Computed values

HSE06 predicts that Cs2Np2ZrSe6 (C2/m) has a theoretical E_g (direct) of 1.49 eV. r2SCAN+SOC gives TiMoCSi (Pmm2, orthorhombic) an electronic DOS in a window of about ±0.2 eV centered on the Fermi energy of 0.486 states/eV per atom. r²SCAN gives Rb3GdF6 (C2/m) a shortest Gd–F bond length of 2.22 Å and a shortest Rb–F bond length of 2.72 Å. r2SCAN+rVV10 with HSE06 band edges gives a Sb vacancy in RbSb2 (C2/m, monoclinic) (Wyckoff position 4i (0.43, 0, 0.18)) a (0/−) level relative to the valence band maximum of 0.08 eV and a (0/−) level's depth below the conduction band minimum of 0.80 eV.